[rev-vdW-DF2] As2Te3 (Pmn21, orthorhombic): net moment = 0.00 μB/formula unit
[GGA-PBEsol] Rh2TiAl (Fm-3m, cubic): total magnetic moment = 0.00 μB/formula unit
[r²SCAN] schreibersite (Fe3P): total magnetic moment per formula unit = 7.0 μB
[r²SCAN] InFeF4 (C2/c, monoclinic): magnetic moment = 0.00 μB per formula unit
[HSE] Zn3O2S (Cmc21, orthorhombic): total spin moment per formula unit = 0.00 μB
[r²SCAN] Cs3HSe2O8 phase III: magnetic moment per formula unit = 0.00 μB
[GGA-PBEsol] Fe2Co2Ni (R3m, rhombohedral) (remark: another spin order may be lower): magnetic moment = 8.70 μB per formula unit
[r2SCAN+rVV10] BaSr3FeO5 (Pmmm, orthorhombic): total spin moment = 0.00 μB per formula unit
[r²SCAN] LaPtCd (P-62m, hexagonal): total magnetic moment per formula unit = 0.00 μB
[r²SCAN] CsKRuO4 (P21/m, monoclinic): total spin moment per formula unit = 0.00 μB
[r²SCAN] Zr2Cu3Al3 (Im-3m, cubic): total spin moment per formula unit = 0.00 μB
[r2SCAN+rVV10] Ta4CN (C2/m, monoclinic): net moment per formula unit = 0.00 μB
[r²SCAN] RaSiO3 (Pm-3m, cubic): magnetic moment per formula unit = 0.00 μB
[r²SCAN] In2VCS (P-6m2) (remark: another spin order may be lower): magnetic moment per formula unit = 0.95 μB
[BEEF-vdW] MnSb2 (Pa-3, cubic): magnetic moment = 3.06 μB per formula unit
[HSEsol] Hf5Mn4Cu (P4/mmm, tetragonal) (remark: other calculations of this phase find no net moment): magnetic moment = 4.70 μB/formula unit